AlB2-type TaB2, biaxially strained by -1% in the (11-20) plane by PBEsol => lowest q = 0 optical phonon frequency ν_opt (minus sign if imaginary) 415.0 cm⁻¹, λep 0.809, electron mean free path λ (300 K) 7.284 nm
ZrSSe, two-dimensional structure, in the SnSSe lattice by PBE => lowest q = 0 optical phonon frequency ν_opt (minus sign if imaginary) 104.2 cm⁻¹
tetragonal NiPdSi4 [P4/mmm] by r2SCAN => lowest q = 0 optical phonon frequency ν_opt (minus sign if imaginary) 106.9 cm⁻¹
rhombohedral AlInN2 [R3m] by PBEsol => lowest q = 0 optical phonon frequency ν_opt (minus sign if imaginary) 139.0 cm⁻¹, average lattice thermal conductivity at 300 K 79.78 W/m-K, phonon thermal conductivity perpendicular to the c-axis at 300 K 87.94 W/m-K, lattice thermal conductivity in the c direction at 300 K 63.46 W/m-K, average κL at 300 K (isotopically pure) 80.62 W/m-K
trigonal Al2NP [P3m1], biaxially strained by +1% in the (0001) plane by PET-MAD-S 1.6 (machine-learned potential) => lowest q = 0 optical phonon frequency ν_opt (minus sign if imaginary) 170.7 cm⁻¹
anatase (TiO2), at 1.5 GPa by LDA => lowest q = 0 optical phonon frequency ν_opt (minus sign if imaginary) 154.3 cm⁻¹
MoSi2C3 [P3m1] by PET-OMat-S (machine-learned potential) => lowest q = 0 optical phonon frequency ν_opt (minus sign if imaginary) 123.2 cm⁻¹
wurtzite AgI by r2SCAN => lowest q = 0 optical phonon frequency ν_opt (minus sign if imaginary) 17.99 cm⁻¹